Task: estimate the r2SCAN result for Ba8In8O19 in Cm (remark: signs depend on the cell's orientation).
Answer: piezoelectric matrix element e11 (stress-charge form) -0.05 C m⁻², piezoelectric matrix element e12 (stress-charge form) -0.36 C m⁻², piezoelectric matrix element e13 (stress-charge form) 0.02 C m⁻², piezoelectric matrix element e15 (stress-charge form) 0.13 C m⁻², piezoelectric matrix element e24 (stress-charge form) -0.25 C m⁻² and piezoelectric matrix element e26 (stress-charge form) -0.21 C m⁻²

Q: What does r2SCAN+U and HSE06 give for BaLaMnNbO₆ in P1 (remark: signs depend on the cell's orientation)?
A: The piezoelectric matrix element e21 (stress-charge form) is -0.02 C m⁻², the piezoelectric matrix element e22 (stress-charge form) is 1.10 C m⁻², the piezoelectric matrix element e23 (stress-charge form) is 0.36 C m⁻², the piezoelectric matrix element e24 (stress-charge form) is -0.13 C m⁻², the piezoelectric matrix element e25 (stress-charge form) is 0.03 C m⁻² and the piezoelectric matrix element e26 (stress-charge form) is 0.07 C m⁻².

Q: What does r2SCAN+rVV10 and r2SCAN give for ordered Mg₀.₇₅Hg₀.₂₅Se in P4̄3m (remark: signs depend on the cell's orientation)?
A: The piezoelectric matrix element e14 (stress-charge form) is 0.27 C m⁻².

Q: What does r2SCAN+rVV10 and r2SCAN give for ZnIn₂Te₂S₂ in P1 (remark: signs depend on the cell's orientation)?
A: The piezoelectric matrix element e31 (stress-charge form) is -0.03 C m⁻², the piezoelectric matrix element e32 (stress-charge form) is 0.02 C m⁻², the piezoelectric matrix element e33 (stress-charge form) is 0.00 C m⁻², the piezoelectric matrix element e34 (stress-charge form) is -0.01 C m⁻², the piezoelectric matrix element e35 (stress-charge form) is 0.07 C m⁻² and the piezoelectric matrix element e36 (stress-charge form) is 0.22 C m⁻².

Task: estimate the r2SCAN result for Zn₃Se₂S in Cc (remark: signs depend on the cell's orientation).
Answer: piezoelectric matrix element e11 (stress-charge form) 0.03 C m⁻², piezoelectric matrix element e12 (stress-charge form) -0.03 C m⁻², piezoelectric matrix element e13 (stress-charge form) 0.00 C m⁻², piezoelectric matrix element e15 (stress-charge form) 0.02 C m⁻², piezoelectric matrix element e24 (stress-charge form) 0.03 C m⁻² and piezoelectric matrix element e26 (stress-charge form) -0.03 C m⁻²

Q: What does r2SCAN+rVV10 and r2SCAN give for MgCd₂Te₃ in Cc (remark: signs depend on the cell's orientation)?
A: The piezoelectric matrix element e11 (stress-charge form) is 0.09 C m⁻², the piezoelectric matrix element e12 (stress-charge form) is -0.09 C m⁻², the piezoelectric matrix element e13 (stress-charge form) is 0.00 C m⁻², the piezoelectric matrix element e15 (stress-charge form) is 0.07 C m⁻², the piezoelectric matrix element e24 (stress-charge form) is 0.07 C m⁻² and the piezoelectric matrix element e26 (stress-charge form) is -0.09 C m⁻².

Q: What does r2SCAN+rVV10 and r2SCAN give for Zn(NH3)CO3 in Pna21 (remark: signs depend on the cell's orientation)?
A: The piezoelectric matrix element e15 (stress-charge form) is -0.18 C m⁻², the piezoelectric matrix element e24 (stress-charge form) is 0.06 C m⁻², the piezoelectric matrix element e31 (stress-charge form) is -0.28 C m⁻², the piezoelectric matrix element e32 (stress-charge form) is 0.03 C m⁻² and the piezoelectric matrix element e33 (stress-charge form) is -0.18 C m⁻².

Q: What does r2SCAN+U and HSE06 give for sodium cobalt carbonophosphate (Na₃Co(CO₃)(PO₄)) in P2₁ (remark: signs depend on the cell's orientation)?
A: The piezoelectric matrix element e34 (stress-charge form) is 0.00 C m⁻² and the piezoelectric matrix element e36 (stress-charge form) is 0.00 C m⁻².

Task: estimate the r2SCAN+rVV10 and r2SCAN result for Ga2Te5 in Cmc21 (remark: signs depend on the cell's orientation).
Answer: piezoelectric matrix element e15 (stress-charge form) 1.20 C m⁻², piezoelectric matrix element e24 (stress-charge form) 0.07 C m⁻², piezoelectric matrix element e31 (stress-charge form) 0.03 C m⁻², piezoelectric matrix element e32 (stress-charge form) 0.02 C m⁻² and piezoelectric matrix element e33 (stress-charge form) 0.14 C m⁻²

Task: estimate the r2SCAN result for aluminum nitride (AlN) in F4̄3m (remark: signs depend on the cell's orientation).
Answer: piezoelectric matrix element e14 (stress-charge form) 0.51 C m⁻²

Task: estimate the r2SCAN result for BaAl₂SiS₆ in P1 (remark: signs depend on the cell's orientation).
Answer: piezoelectric matrix element e11 (stress-charge form) 0.20 C m⁻², piezoelectric matrix element e12 (stress-charge form) 0.00 C m⁻², piezoelectric matrix element e13 (stress-charge form) 0.08 C m⁻², piezoelectric matrix element e14 (stress-charge form) -0.10 C m⁻², piezoelectric matrix element e15 (stress-charge form) -0.23 C m⁻² and piezoelectric matrix element e16 (stress-charge form) 0.07 C m⁻²